We ran SevenNet-0 (machine-learned potential) on CdSn₃TeSSe₂ in No. 38 and found that its lowest ω_opt(Γ) (< 0 if imaginary) is -77.83 cm^-1. We ran PBEsol on ScIn₃AlN₅ in No. 160 ([11̄00] axis strained by +3%, remaining dimensions unchanged) and found that its lowest ω_opt(Γ) (< 0 if imaginary) is 55.72 cm^-1. When FeNiAl2 in P4/mmm is calculated with HSE12s (remark: doubtful: differences from other cells or methods may come from unequal k-meshes, smearings or other settings), the lowest ω_opt(Γ) (< 0 if imaginary) is 202.1 cm^-1. We ran PBEsol on WNi₃Ga₂ in No. 123 and found that its lowest ω_opt(Γ) (< 0 if imaginary) is 94.43 cm^-1. We ran SevenNet-l3i5+D3(BJ) (machine-learned potential) on CaZr2TeO8 in Cmmm (-3% biaxial strain in the (001) plane) and found that its lowest ω_opt(Γ) (< 0 if imaginary) is -34.21 cm^-1. When BaTiF6 in Cmme is calculated with SevenNet-l3i5+D3(BJ) (machine-learned potential), the lowest ω_opt(Γ) (< 0 if imaginary) is -70.41 cm^-1. We ran r2SCAN on CaNi3Al2 in P6/mmm (at 2 GPa) and found that its lowest ω_opt(Γ) (< 0 if imaginary) is 21.82 cm^-1. When rock-salt TiC in Fm-3m (+1.5% uniaxial strain along [110]) is calculated with HSE06, the lowest ω_opt(Γ) (< 0 if imaginary) is 503.7 cm^-1.